Calculated properties

* KBiP2S6 in #4: G0W0@r2SCAN (with r2SCAN's spin-orbit coupling added) calculated direct QP gap (G₀W₀+SOC) 2.96 eV, calculated minimum direct gap minus fundamental gap from G0W0 with spin-orbit coupling 0.18 eV
* SeO2 in #135: G0W0@r2SCAN (with r2SCAN's spin-orbit coupling added) calculated direct QP gap (G₀W₀+SOC) 6.09 eV, calculated minimum direct gap minus fundamental gap from G0W0 with spin-orbit coupling 0.28 eV